First-principles data

[r²SCAN+rVV10] KNaAl2Te2S2 in C2/c: conventional cell volume (64 atoms) = 1855 Å³
[r²SCAN+rVV10] BiIrTh in F-43m, #216: conventional cell volume = 314.5 Å³, number of atoms in the cell = 12
[PET-OMat-S (machine-learned potential)] Ru3Mo5 in Cmmm, #65: cell volume = 242.6 Å³, number of formula units Z = 2
[PET-OMat-S (machine-learned potential)] ZnMnSr2O2S2 in Cm, #8: unit-cell volume (Z = 2) = 325.3 Å³
[r²SCAN+rVV10] C19H14Au2Cl2NP in P-1: cell volume = 929.8 Å³, number of formula units Z = 2
[GGA-PBE] PbSrO3 in P3m1, #156: conventional cell volume = 77.17 Å³, number of formula units Z = 1, volume per atom = 15.43 Å³
[r²SCAN+rVV10] CuLiO in P4/mmm, #123: volume of the conventional unit cell = 30.30 Å³, number of formula units Z = 1
[PET-OMat-S (machine-learned potential)] AlRu2Hf in R-3m, #166: unit cell volume (hexagonal axes, Z = 3) = 184.1 Å³
[PET-OMat-S (machine-learned potential)] AlCoRuV in P4mm, #99: volume of the unit cell = 51.08 Å³, number of atoms in the cell = 4
[GGA-PBEsol] NbTa2N3 in P-62m, #189: volume of the conventional unit cell (Z = 1) = 67.36 Å³
[r²SCAN] Zr2SrCaO6 in P4/mmm, #123: cell volume (10 atoms) = 141.1 Å³
[GGA-PBEsol] SbGaPAs in Pmm2: cell volume V (Z = 1) = 103.2 Å³, volume per atom = 25.80 Å³
[MACE-MPA-0 (machine-learned potential)] TiGe2SiO8 in Cmmm, #65: cell volume V = 227.0 Å³, number of formula units Z = 2, volume per atom = 9.458 Å³
[revPBE] Ti2Ni in Fm-3m, #225: unit-cell volume (12 atoms) = 203.4 Å³
[r²SCAN+D3(BJ)] half-Heusler ZnLiAs in F-43m, #216: cell volume = 201.4 Å³, number of atoms in the cell = 12, volume per atom = 16.78 Å³
[SevenNet-l3i5 (machine-learned potential)] RuLiF6 in R-3, #148: unit-cell volume (hexagonal axes) = 354.1 Å³, number of atoms in the cell = 24